First-principles data

[HSE06] Si3B2C6 [#167]: computed energy band gap = 2.32 eV
[r²SCAN + SOC] VCrC [P3m1]: magnetocrystalline anisotropy constant = 0.044 MJ/m³, magneto-crystalline anisotropy energy E_MCA = 0.0084 meV per magnetic atom
[r2SCAN] La-Ru-Zn compound La8RuZn2 [#12]: elastic stiffness C46 = 2.7 GPa
[r²SCAN+rVV10] beta-KrF2: n(Kr 4p) per atom summed over filled states = 4.8, DOS-weighted average of E − E_VBM over occupied Kr 4p states = -3.59 eV, n(F 2p) per atom summed over filled states = 5.4, DOS-weighted average of E − E_VBM over occupied F 2p states = -1.89 eV
[r2SCAN] strontium plutonium ruthenium oxide SrPuRuO6 [#163]: total magnetic moment per atom = 0.00 Bohr magnetons per atom
[r²SCAN+rVV10] ScSe2I2 [#2]: ΔEf = -1.01 eV atom⁻¹
[r2SCAN] Ba2LaNbO6 [C2/m], (11-1) surface, ending in O over LaNbO2 and, on the other side, ending in O over 2 Ba: surface energy averaged over both terminations = 0.87 J m-2, offset of occupied surface levels above the VB edge = 0.44 eV, mean surface stress (fxx + fyy)/2 (tension positive) = 1.2 N/m
[r2SCAN] Sc-Hf-Fe compound ScHf2Fe3 [#123], (0 0 1) surface, outermost layer Sc, subsurface Fe and, on the other side, outermost layer Fe, subsurface Hf: surface energy averaged over both terminations = 2.37 J m-2, mean surface stress (fxx + fyy)/2 (tension positive) = 0.7 N/m
[PBEsol] hafnium zirconium bismuth antimonide HfZrBiSb [#164], substitutional Ge on the Sb site (Ge_Sb) (next to 6 Zr), substitution level 1/8: electronic DOS in a window of about ±0.4 eV centered on the Fermi energy = 0.390 states/eV per atom
[r2SCAN] Ca4PtGa3 [Pmm2]: color coordinate L* = 76, a* = 8, color parameter b* = 2, chroma C* = 8
[Boltzmann equation in the hybrid HSE06] zircon-type ZrSiO4, temperature: 300: direction-averaged lattice thermal conductivity κ_lat at room temperature from the HSE06 phonon BTE = 20.85 W m-1 K-1, phonon thermal conductivity κph in the direction where it is lowest, from the Boltzmann equation with HSE06 at room temperature = 19.45 W m-1 K-1, κL anisotropy (max/min) at room temperature from the HSE06 phonon BTE = 1.22, HSE06-BTE average phonon linewidth normalized by frequency at room temperature = 0.90 %, relative coherence contribution to the lattice thermal conductivity at room temperature (BTE, HSE06) = 1.94 % [experiment: thermal conductivity 5.7 W/(m K) (zircon, 293 K)]
[r²SCAN+rVV10] C13H6F4I2N2S [P-1]: mean atomic volume = 13.6 Å3/atom